Calculated properties

Q: What does r2SCAN+rVV10 give for KMnP (potassium manganese phosphide) [No. 129]?
A: The electric field gradient (EFG) V<sub>zz</sub> at potassium nuclei is -0.085 ×10²¹ V/m², the EFG asymmetry parameter η at the K site is 0.00, the size of the K NMR quadrupolar coupling C<sub>Q</sub> is 0.124 MHz, the highest nuclear quadrupole resonance frequency of potassium is 0.062 MHz, the electric field gradient (EFG) V<sub>zz</sub> at manganese nuclei is 2.82 ×10²¹ V/m² and the EFG asymmetry parameter η at the Mn site is 0.00.

Q: What does DFT-r2SCAN give for La<sub>2</sub>YS<sub>3</sub> (lanthanum yttrium sulfide) [No. 164]?
A: The electric field gradient (EFG) V<sub>zz</sub> at lanthanum nuclei is -1.81 ×10²¹ V/m², the EFG asymmetry parameter η at the La site is 0.00, the size of the La NMR quadrupolar coupling C<sub>Q</sub> is 8.99 MHz, the highest nuclear quadrupole resonance frequency of lanthanum is 1.93 MHz, the electric field gradient (EFG) V<sub>zz</sub> at yttrium nuclei is 0.87 ×10²¹ V/m² and the EFG asymmetry parameter η at the Y site is 0.00.

Task: estimate the r2SCAN+rVV10 result for RbSn3As3 [Pnma].
Answer: electric field gradient (EFG) V<sub>zz</sub> at rubidium nuclei -2.45 ×10²¹ V/m², EFG asymmetry parameter η at the Rb site 0.34, size of the Rb NMR quadrupolar coupling C<sub>Q</sub> 7.92 MHz and highest nuclear quadrupole resonance frequency of rubidium 4.04 MHz

Q: What does r2SCAN+rVV10 give for K<sub>3</sub>Ho<sub>3</sub>ZrS<sub>8</sub> (potassium holmium zirconium sulfide) [No. 166]?
A: The electric field gradient (EFG) V<sub>zz</sub> at potassium nuclei is -2.08 ×10²¹ V/m², the EFG asymmetry parameter η at the K site is 0.29, the size of the K NMR quadrupolar coupling C<sub>Q</sub> is 3.03 MHz and the highest nuclear quadrupole resonance frequency of potassium is 1.54 MHz.

Task: estimate the r2SCAN+rVV10 result for C15H11BrN2O [P-1].
Answer: electric field gradient (EFG) V<sub>zz</sub> at oxygen nuclei -13.5 ×10²¹ V/m², EFG asymmetry parameter η at the O site 0.51, size of the O NMR quadrupolar coupling C<sub>Q</sub> 8.37 MHz, highest nuclear quadrupole resonance frequency of oxygen 2.40 MHz, electric field gradient (EFG) V<sub>zz</sub> at bromine nuclei 76.2 ×10²¹ V/m² and EFG asymmetry parameter η at the Br site 0.15

Q: What does DFT-r2SCAN give for Ba<sub>2</sub>HgWO<sub>6</sub> (barium mercury tungsten oxide) [No. 12]?
A: The electric field gradient (EFG) V<sub>zz</sub> at barium nuclei is -4.75 ×10²¹ V/m², the EFG asymmetry parameter η at the Ba site is 0.79, the size of the Ba NMR quadrupolar coupling C<sub>Q</sub> is 27.1 MHz, the highest nuclear quadrupole resonance frequency of barium is 14.9 MHz, the electric field gradient (EFG) V<sub>zz</sub> at tungsten nuclei is 1.24 ×10²¹ V/m² and the EFG asymmetry parameter η at the W site is 0.81.

Q: What does r2SCAN+U give for Na2Cu2B12O21 [C2/c]?
A: The electric field gradient (EFG) V<sub>zz</sub> at sodium nuclei is 0.99 ×10²¹ V/m², the EFG asymmetry parameter η at the Na site is 0.73, the size of the Na NMR quadrupolar coupling C<sub>Q</sub> is 2.49 MHz, the highest nuclear quadrupole resonance frequency of sodium is 1.35 MHz, the electric field gradient (EFG) V<sub>zz</sub> at copper nuclei is -16.5 ×10²¹ V/m² and the EFG asymmetry parameter η at the Cu site is 0.06.

Q: What does r2SCAN+rVV10 give for H2BOF3 [P21/c]?
A: The electric field gradient (EFG) V<sub>zz</sub> at boron nuclei is 0.47 ×10²¹ V/m², the EFG asymmetry parameter η at the B site is 0.64, the size of the B NMR quadrupolar coupling C<sub>Q</sub> is 0.462 MHz, the highest nuclear quadrupole resonance frequency of boron is 0.246 MHz, the electric field gradient (EFG) V<sub>zz</sub> at oxygen nuclei is -14.6 ×10²¹ V/m² and the EFG asymmetry parameter η at the O site is 0.30.

Task: estimate the DFT-r2SCAN result for PtCu<sub>2</sub>Zn<sub>6</sub> intermetallic [No. 164].
Answer: electric field gradient (EFG) V<sub>zz</sub> at copper nuclei -0.21 ×10²¹ V/m², EFG asymmetry parameter η at the Cu site 0.00, size of the Cu NMR quadrupolar coupling C<sub>Q</sub> 1.10 MHz and highest nuclear quadrupole resonance frequency of copper 0.549 MHz

Q: What does DFT-r2SCAN give for MgPd<sub>6</sub>Ag<sub>3</sub> intermetallic [No. 11]?
A: The electric field gradient (EFG) V<sub>zz</sub> at magnesium nuclei is 0.29 ×10²¹ V/m², the EFG asymmetry parameter η at the Mg site is 1, the size of the Mg NMR quadrupolar coupling C<sub>Q</sub> is 1.41 MHz and the highest nuclear quadrupole resonance frequency of magnesium is 0.375 MHz.

Q: What does DFT-r2SCAN give for SrPdCd<sub>2</sub> intermetallic [No. 63]?
A: The electric field gradient (EFG) V<sub>zz</sub> at strontium nuclei is 4.53 ×10²¹ V/m², the EFG asymmetry parameter η at the Sr site is 0.63, the size of the Sr NMR quadrupolar coupling C<sub>Q</sub> is 33.4 MHz, the highest nuclear quadrupole resonance frequency of strontium is 5.39 MHz, the electric field gradient (EFG) V<sub>zz</sub> at palladium nuclei is 7.35 ×10²¹ V/m² and the EFG asymmetry parameter η at the Pd site is 0.37.

Q: What does DFT-r2SCAN give for Ta<sub>3</sub>Ir<sub>4</sub>Ga intermetallic [No. 47]?
A: The electric field gradient (EFG) V<sub>zz</sub> at gallium nuclei is 5.71 ×10²¹ V/m², the EFG asymmetry parameter η at the Ga site is 0.62, the size of the Ga NMR quadrupolar coupling C<sub>Q</sub> is 23.6 MHz and the highest nuclear quadrupole resonance frequency of gallium is 12.5 MHz.